First-principles data

Task: estimate the r2SCAN result for BaPt₂ZnGa (space group I4̄m2).
Answer: interband ε2 (3 eV) 12 and interband ε2 (5 eV) 5.0

Task: estimate the r2SCAN result for Y₂H₄S (space group R3̄m).
Answer: distance to the next valence band 1.97 eV

Q: What does r2SCAN give for MgB₂O₄ (space group C2/c)?
A: The density is 3.34 g/cm³, the energy above competing phases is 41 meV/atom and the cohesive energy is 6.33 eV/atom.

Task: estimate the r2SCAN result for Sr₂ZrPt₄Sn₃ (space group P4̄m2).
Answer: mean Bader charge (Sr) 1.42 e, mean Bader charge (Zr) 1.56 e, mean Bader charge (Pt) -1.41 e and mean Bader charge (Sn) 0.41 e

Q: What does r2SCAN give for Ca2PtAlO6 (space group P21/c) (remark: metallic, and in good metals electrons carry most of the heat)?
A: The bulk over shear modulus is 2.16, the longitudinal sound speed is 7.06 km/s, the transverse sound speed is 3.77 km/s, the mean sound speed is 4.22 km/s, the Debye temperature is 568 K and the minimum lattice thermal conductivity is 1.7 W/(m K).

Q: What does r2SCAN+rVV10 give for Tl2Sc2PaS6 (space group C2/m)?
A: The electron mass (along b) is 1.8 m_e, the electron mass (at 7° from a) is 2.1 m_e and the electron mass (at 7° from the normal to the ab plane) is 3.5 m_e.

Q: What does r2SCAN give for Sr₂IrGe (space group R3m) (remark: doubtful)?
A: The mean Fermi velocity is 3.568 10⁵ m/s.

Q: What does r2SCAN give for Na3PdIn3O8 (space group R-3m)?
A: The mean Bader basin volume (Na) is 8.1 Å³, the mean Bader basin volume (Pd) is 11.2 Å³, the mean Bader basin volume (In) is 12.1 Å³ and the mean Bader basin volume (O) is 14.9 Å³.

Q: What does r2SCAN+U and HSE06 give for CoRh₂TiO₆ (space group R3)?
A: The highest polar longitudinal frequency is 697 cm-1.

Q: What does rev-vdW-DF2 give for N at the P position (next to 4 Ga) in Ga₅AlP₄Sb₂ (space group Pmm2) (1-in-8 replacement)?
A: The calculated gap between filled and empty levels is 0.000 eV.

Task: estimate the r2SCAN result for Cu₄Ni₃MoO₈ (space group R3̄m).
Answer: density 6.10 g/cm³, energy above competing phases 56 meV/atom, cohesive energy 4.74 eV/atom and states at Fermi level 0.06 per eV per atom

Task: estimate the r2SCAN result for Cu₃Te₂ (space group P4mm).
Answer: reflectance (450 nm) 40 %, reflectance (550 nm) 36 %, reflectance (633 nm) 22 % and reflectance (650 nm) 19 %

Q: What does r2SCAN + SOC give for C₂₄H₃₄N₂O₂Si₂ (space group P1̄)?
A: The valence spin splitting is 0.00 meV, the valence spin splitting coefficient α is 0.00 eV Å, the conduction spin splitting is 0.00 meV and the conduction spin splitting coefficient α is 0.00 eV Å.

Q: What does r2SCAN give for Tl₂SnCd₂Te₄ (space group C2/m)?
A: The lowest optical phonon at the zone centre (negative if imaginary) is 22.16 cm⁻¹.

Q: What does r2SCAN, against HSE06's band edges give for Ni on Cu's site in AgCuHgGeS4 (space group I-4)?
A: The defect's donor level, below the conduction-band bottom is 0.26 eV, the defect's deepest level, from the nearer band edge is 0.26 eV, the defect's classical barrier to capture is 0.51 eV and the peak energy of the acceptor's emission is 0.60 eV.

Q: What does r2SCAN give for Rb₂Li₃I₅ (space group C2/m)?
A: The r2SCAN gap without the coupling is 4.69 eV.

Task: estimate the r2SCAN result for RhIr₂Pt (space group P4mm).
Answer: field gradient's asymmetry (Rh) 0.00

Task: estimate the r2SCAN result for Ni2InP (space group Pmmn).
Answer: calculated band gap 0.0 eV

Task: estimate the r2SCAN result for Nb3Fe8In (space group P3m1).
Answer: electrons per atom (filled shells, Nb 4d) 4.4, band centre from the Fermi level (filled shells, Nb 4d) -2.42 eV, electrons per atom (filled shells, Fe 3d) 6.7, band centre from the Fermi level (filled shells, Fe 3d) -2.58 eV, electrons per atom (filled shells, In 5s) 1.2 and band centre from the Fermi level (filled shells, In 5s) -6.81 eV

Task: estimate the r2SCAN+D4 result for Ag(C3H4N2)2(BF4) (space group P-1).
Answer: energy of formation -0.7 eV per atom

Task: estimate the HSE06 result for BaV₈O₂₁ (space group P1̄).
Answer: calculated band gap 2.4 eV

Task: estimate the r2SCAN with HSE06 band edges result for an Ag vacancy defect in Ag₂InBS₄ (space group I4̄) (2c position, (x, y, z) = (0, 0.5, 0.25), growth chemical potentials minimizing the defect's E_form).
Answer: formation energy with Fermi level in mid gap 0.09 eV

Task: estimate the r2SCAN+rVV10 with HSE06 band edges result for Cu on the Zn site in kesterite AgCuZnSnSe₄.
Answer: transition level above valence band (0/-1) 0.15 eV and transition level below conduction band (0/-1) 0.64 eV

Task: estimate the r2SCAN result for EuOs₄B₄ (space group P4₂/n).
Answer: elastic constant (C11) 353 GPa, elastic constant (C12) 204 GPa, elastic constant (C13) 192 GPa, elastic constant (C33) 475 GPa, elastic constant (C44) 126 GPa and elastic constant (C66) 127 GPa

Task: estimate the r2SCAN result for La5Cu6 (space group Cmmm).
Answer: plasma frequency 2.86 eV, rms Fermi velocity 3.19 ×10⁵ m/s, resistivity times mean free path 20.9 ×10⁻¹⁶ Ω m², lowest plasma frequency 2.24 eV, highest plasma frequency 3.31 eV and resistivity times mean free path along best axis 16.8 ×10⁻¹⁶ Ω m²

Task: estimate the r2SCAN result for La₂Ti₃O₉ (space group P1̄).
Answer: electrons per atom (filled shells, O 2p) 4.8 and band centre from the valence band top (filled shells, O 2p) -1.89 eV

Task: estimate the r2SCAN result for Ba3GaSn3 (space group C2/m).
Answer: states at the Fermi level 0.31 per eV per atom

Task: estimate the HSE06 result for Pb₇SnSe₈ (space group Fm3̄m) ((001) in-plane biaxial strain of -1%).
Answer: calculated band gap 0.3 eV

Q: What does r2SCAN+U give for Ni4O(PO4)2 (space group P-1)?
A: The mean Bader charge (Ni) is 1.38 e, the mean Bader charge (P) is 3.88 e and the mean Bader charge (O) is -1.48 e.

Task: estimate the r2SCAN+rVV10 with HSE06 band edges result for interstitial Se in AgBi2Se3Cl (space group P21/m) (in the growth that favours it most) (remark: further charges may be stable).
Answer: formation energy with Fermi level at valence band top (charge +2) 0.99 eV, formation energy with Fermi level at valence band top (charge +1) 1.68 eV and formation energy with Fermi level at valence band top (charge 0) 1.62 eV

Q: What does r2SCAN give for RhPd₁₄Cu (space group Amm2)?
A: The resistivity times mean free path along worst axis is 13.3 ×10⁻¹⁶ Ω m² and the spin polarisation of current is 32 %.

Task: estimate the r2SCAN result for Mg₈PtIn₂ (space group Immm).
Answer: unscreened plasma energy of free electrons 5.27 eV, least unscreened plasma energy over polarisations 5.02 eV, lowest plasmon 11.61 eV, plasmonic quality −ε1/ε2 at 633 nm 0.44, sunlight absorbed by an opaque piece 29 % and daylight through a 10 nm film 13 %